[r²SCAN+U, harmonic, at constant volume] yttrium nickel zirconium oxide Y4Ni3ZrO14 (R-3m, #166): harmonic heat capacity at 298 K by r2SCAN+U = 414 J/(mol K)
[harmonic phonons (r²SCAN+U, with PBEsol+U's Born charges)] layered LiCrO2: harmonic heat capacity at 298 K by r2SCAN+U = 72.8 J/(mol K)
[r²SCAN+U, harmonic, at constant volume] YNiWO6 (Pna21): harmonic heat capacity at 298 K by r2SCAN+U = 168.3 J/(mol K)
[r²SCAN+U, harmonic, at constant volume] Ni4(PO4)3 (I-42d, #122): harmonic heat capacity at 298 K by r2SCAN+U = 317 J/(mol K)
[r²SCAN+U, harmonic, at constant volume] cadmium manganese oxide Cd3MnO4 (Cmmm, #65): harmonic heat capacity at 298 K by r2SCAN+U = 176.8 J/(mol K)
[r²SCAN+U, harmonic, at constant volume] vanadium oxide V2O5 (P42/m, #84): harmonic heat capacity at 298 K by r2SCAN+U = 124.6 J/(mol K) [measured: V2O5 (Pmmn): heat capacity = 31 cal/(mol K) (298 K)]